First-principles data

formula, symmetry, theory, remark, formation energy from the elements [eV/atom]
trigonal AlB2N2P, #156, hybrid DFT (HSE06), doubtful: it includes the strain energy of another functional's geometry, -0.66